formula	symmetry	method	optimal orientation-averaged n-type S²σ from a model fitted to full e-ph matrix elements [μW/(cm K²)]
Ga<sub>2</sub>ZnGeN<sub>4</sub>	#121	a model fitted to full electron-phonon transport (PBEsol, on bands fitted to HSE06's)	16